Calculated properties

Calculations on CdZn4O5 (space group C2/m) with hybrid DFT (HSE06) yield a ⟨dNN⟩ (Cd site, 6-fold coordination) of 2.289 angstrom.
With DFT (r2SCAN), we obtain for Sn2Cd3Se2Te3 (space group C2/m) a ⟨dNN⟩ (Cd site, 6-fold coordination) of 2.994 angstrom.